Calculated properties

Ge3Si3N8 (space group R-3m); MACE-MPA-0 (machine-learned potential); volume of the unit cell (hexagonal axes): 389.4 Å³; number of formula units Z: 3
cubic Cl6 Cs2 Th1 (space group Fm-3m); PBEsol0; cell volume: 1223 Å³; number of formula units Z: 4; volume per atom: 33.97 Å³
rhombohedral As1 Ga1 Se1 Si1 (space group R3m); DFT (r2SCAN); conventional cell volume (hexagonal axes, Z = 3): 297.7 Å³; volume per atom: 24.81 Å³
trigonal C1 Ge2 Sn3 (space group P3m1); PET-MAD-S 1.6 (machine-learned potential); unit cell volume (Z = 1): 146.1 Å³
CsCl-type CoGa; DFT (PBEsol); unit cell volume (Z = 1): 22.84 Å³; volume per atom: 11.42 Å³
orthorhombic La2 O5 Zr1 (space group Pnma); DFT (r2SCAN); volume of the unit cell: 501.4 Å³; number of formula units Z: 4; volume per atom: 15.67 Å³
A-type yttrium oxide (space group P-3m1); DFT (r2SCAN); unit-cell volume (5 atoms): 67.65 Å³; volume per atom: 13.53 Å³
orthorhombic Al1 Au1 Ga1 Sb3 (space group Imm2); PW91; volume of the conventional unit cell: 367.2 Å³; number of atoms in the cell: 12; volume per atom: 30.60 Å³
Mg3SSe2 (space group P3m1); DFT (PBEsol); unit cell volume: 149.4 Å³; number of formula units Z: 1
rhombohedral Hg5 Se4 Te1 (space group R3m); SevenNet-0 (machine-learned potential); conventional cell volume (hexagonal axes, 30 atoms): 961.1 Å³; volume per atom: 32.04 Å³
tetragonal Cd1 K2 O2 (space group I4/mmm); PBEsol+D3; cell volume: 200.7 Å³; number of atoms in the cell: 10
rhombohedral Li1 S3 Sb1 (space group R3c); PET-OMat-S (machine-learned potential); unit cell volume (hexagonal axes, 30 atoms): 622.1 Å³